CaF2-type CoSi₂; TPSS; volume of the conventional unit cell: 150.4 Å³; number of atoms in the cell: 12
CaYPd₂ (space group P4/mmm); r²SCAN+rVV10; volume of the conventional unit cell (4 atoms): 85.37 Å³
Cr2CF2 (space group P-3m1); r²SCAN+rVV10; volume of the conventional unit cell (Z = 1): 52.70 Å³; volume per atom: 10.54 Å³
ScNi₄As₂ (space group P4₂/mnm); DFT (PBE); volume of the conventional unit cell: 189.6 Å³; number of atoms in the cell: 14
Zn₄MnTe₄Se (space group I-4); r2SCAN meta-GGA; volume of the conventional unit cell (20 atoms): 557.8 Å³; volume per atom: 27.89 Å³
Li₂InBTe₄ (space group I-4); r2SCAN meta-GGA; volume of the conventional unit cell: 456.5 Å³; number of formula units Z: 2
ordered Ga₀.₅Al₀.₅As (space group P3m1); MACE-MPA-0 (machine-learned potential); volume of the conventional unit cell: 94.54 Å³; number of atoms in the cell: 4
ZnAl₂S₂Se₂ (space group Cmm2); SevenNet-0+D3(BJ) (machine-learned potential); volume of the conventional unit cell (Z = 2): 305.6 Å³; volume per atom: 21.83 Å³
Na₂C₂ (space group P4₂/mnm); r2SCAN meta-GGA; volume of the conventional unit cell (8 atoms): 149.0 Å³
NaTaF6 (space group Fm-3m); PBE0; volume of the conventional unit cell: 599.0 Å³; number of formula units Z: 4
BaSr (space group Cmmm); r2SCAN meta-GGA; volume of the conventional unit cell: 246.9 Å³; number of formula units Z: 2
La3GeSe2 (space group C2/m); r2SCAN meta-GGA; volume of the conventional unit cell: 354.1 Å³; number of atoms in the cell: 12